crystal; space group; method; result
hexagonal NbS (niobium monosulfide); #187; DFT (PBEsol); "unit cell volume 30.34 Å³; number of formula units Z 1"
tetragonal Ga5 Te8; #111; DFT (r2SCAN); "conventional cell volume (Z = 1) 430.0 Å³; volume per atom 33.08 Å³"
NaInI4; P3m1; DFT (LDA); "cell volume 200.4 Å³; number of formula units Z 1; volume per atom 33.40 Å³"
orthorhombic Ca2 Mg1 Te3; #63; DFT (PBEsol); volume of the conventional unit cell (24 atoms) 865.0 Å³